DFT results

According to DFT (r2SCAN), Ca$_{2}$Pt$_{3}$O$_{8}$ [C2/m, No. 12] (at 300 K) has a κ$_{L}$ of 18 W/m-K, an isotope-pure lattice thermal conductivity (LTC) of 18 W/m-K, a phonon thermal conductivity for a grain size of 100 nm of 9.3 W/m-K, a phonon thermal diffusivity of 7.6 mm²/s, a C$_{V}$ of 2.37 MJ/(m³ K) and a specific-heat-weighted anharmonic phonon linewidth in percent of frequency of 0.70.
At the DFT (r2SCAN) level, Al3CrS6 [R3] (at 300 K) shows a κ$_{L}$ of 7.0 W/m-K, an isotope-pure lattice thermal conductivity (LTC) of 7.0 W/m-K, a phonon thermal conductivity for a grain size of 100 nm of 4.7 W/m-K, a phonon thermal diffusivity of 3.4 mm²/s, a C$_{V}$ of 2.02 MJ/(m³ K) and a specific-heat-weighted anharmonic phonon linewidth in percent of frequency of 1.4.
According to DFT (r2SCAN), monoclinic lithium boron nitride (at 300 K) has a κ$_{L}$ of 2.7 W/m-K, an isotope-pure lattice thermal conductivity (LTC) of 2.8 W/m-K, a phonon thermal conductivity for a grain size of 100 nm of 2.4 W/m-K, a phonon thermal diffusivity of 0.91 mm²/s, a C$_{V}$ of 3.00 MJ/(m³ K) and a specific-heat-weighted anharmonic phonon linewidth in percent of frequency of 4.8.
According to r2SCAN+rVV10, FeVSe2 [P-4m2] (at 300 K) (remark: metallic, and in good metals electrons carry most of the heat; the lattice part leaves out scattering by electrons, so may be too high) has an a-axis phonon thermal conductivity κ$_{ph}$ of 14 W/m-K, a κ$_{ph}$ ∥ b of 14 W/m-K and a c-axis phonon thermal conductivity k$_{ph}$ of 1.9 W/m-K.
At the r2SCAN+rVV10 level, indium monotelluride [P$\bar{6}$m2, No. 187] (at 600 K) shows an a-axis phonon thermal conductivity κ$_{ph}$ of 3.0 W/m-K, a κ$_{ph}$ ∥ b of 3.0 W/m-K and a c-axis phonon thermal conductivity k$_{ph}$ of 0.54 W/m-K.
According to r2SCAN+rVV10, Hf$_{3}$Te$_{2}$ [I4/mmm, No. 139] (at 600 K) (remark: metallic, and in good metals electrons carry most of the heat; by r2SCAN, their part is 12 W/(m K) at 300 K; the lattice part leaves out scattering by electrons, so may be too high) has a κ$_{L}$ of 3.9 W/m-K, an isotope-pure lattice thermal conductivity (LTC) of 4.0 W/m-K, a phonon thermal conductivity for a grain size of 100 nm of 2.8 W/m-K, a phonon thermal diffusivity of 2.4 mm²/s, a C$_{V}$ of 1.66 MJ/(m³ K) and a specific-heat-weighted anharmonic phonon linewidth in percent of frequency of 1.4.
At the r2SCAN+rVV10 level, thorium oxytelluride [P4/nmm, No. 129] (at 300 K) shows an a-axis phonon thermal conductivity κ$_{ph}$ of 6.8 W/m-K, a κ$_{ph}$ ∥ b of 6.8 W/m-K and a c-axis phonon thermal conductivity k$_{ph}$ of 2.4 W/m-K.
At the DFT (r2SCAN) level, Ca$_{2}$ScVO$_{6}$ [P2$_{1}$/c, No. 14] (at 300 K) shows an a-axis phonon thermal conductivity κ$_{ph}$ of 3.3 W/m-K, a κ$_{ph}$ ∥ b of 3.1 W/m-K and a c-axis phonon thermal conductivity k$_{ph}$ of 3.3 W/m-K.
According to DFT (r2SCAN), Nd$_{3}$TaO$_{7}$ [C222$_{1}$, No. 20] (at 600 K) has an a-axis phonon thermal conductivity κ$_{ph}$ of 1.4 W/m-K, a κ$_{ph}$ ∥ b of 1.6 W/m-K and a c-axis phonon thermal conductivity k$_{ph}$ of 2.5 W/m-K.
According to DFT (r2SCAN), Ca4HoO(BO3)3 [Cm] (at 300 K) has an a-axis phonon thermal conductivity κ$_{ph}$ of 1.5 W/m-K.
At the r2SCAN+rVV10 level, BaSrMnS$_{3}$ [Pnma, No. 62] (at 300 K) shows an a-axis phonon thermal conductivity κ$_{ph}$ of 1.4 W/m-K, a κ$_{ph}$ ∥ b of 2.8 W/m-K and a c-axis phonon thermal conductivity k$_{ph}$ of 1.4 W/m-K.
At the r2SCAN+U level, MnZr$_{2}$TaO$_{8}$ [C2/m, No. 12] (at 300 K) shows an a-axis phonon thermal conductivity κ$_{ph}$ of 6.8 W/m-K, a κ$_{ph}$ ∥ b of 7.3 W/m-K and a c-axis phonon thermal conductivity k$_{ph}$ of 7.5 W/m-K.